rhombohedral K4CuP2 (space group #166) was studied in MACE-MPA-0 (machine-learned potential), where its volume of the conventional unit cell (hexagonal axes) equals 714.3 Å³ and its number of formula units Z equals 3.